| formula | space group | functional | remark | bulk over shear modulus | longitudinal sound speed [km/s] | transverse sound speed [km/s] | mean sound speed [km/s] | Debye temperature [K] | minimum lattice thermal conductivity [W/(m K)] |
|---|---|---|---|---|---|---|---|---|---|
| Sc4Ge2Sb | No. 122 | DFT-r2SCAN | metallic, and in good metals electrons carry most of the heat | 1.79 | 5.36 | 3.03 | 3.37 | 362 | 0.83 |
| Ga2ZnRh4Fe | No. 123 | DFT-r2SCAN | metallic, and in good metals electrons carry most of the heat | 2.15 | 5.76 | 3.09 | 3.45 | 432 | 1.2 |
| La6PdAl2 | P-62m | DFT-r2SCAN | metallic, and in good metals electrons carry most of the heat | 1.95 | 3.10 | 1.71 | 1.91 | 182 | 0.37 |
| Zn2Ag6Sr | No. 123 | DFT-r2SCAN | metallic, and in good metals electrons carry most of the heat | 2.92 | 3.59 | 1.74 | 1.95 | 216 | 0.54 |
| Cu2MgGeSe4 | I-42m | DFT-r2SCAN | - | 2.53 | 4.41 | 2.25 | 2.52 | 265 | 0.62 |
| InPt6Ba2Si | No. 12 | DFT-r2SCAN | metallic, and in good metals electrons carry most of the heat | 3.05 | 3.49 | 1.67 | 1.88 | 198 | 0.48 |
| Al4ZnNi2Hf | No. 139 | DFT-r2SCAN | metallic, and in good metals electrons carry most of the heat | 1.53 | 6.03 | 3.56 | 3.95 | 485 | 1.2 |
| PdCe2S4 | No. 43 | DFT-r2SCAN | - | 1.99 | 4.58 | 2.51 | 2.80 | 298 | 0.68 |